First-principles data

Crystal	Space group	Case	Theory	Result
LuIn7Si8O28	C2	no spin	r2SCANh	density 5.21 g/cm³
CuGaAlO3(OH)	Pmn21	-	r2SCAN+D4	density 5.08 g/cm³; energy above competing phases 30 meV/atom
TlSbTeSe	R3m	-	r2SCAN	density 6.98 g/cm³; energy above competing phases 8 meV/atom; cohesive energy 2.67 eV/atom
Ba2Ru3O8	C2/m	-	r2SCAN	density 6.03 g/cm³; energy above competing phases 67 meV/atom; cohesive energy 5.30 eV/atom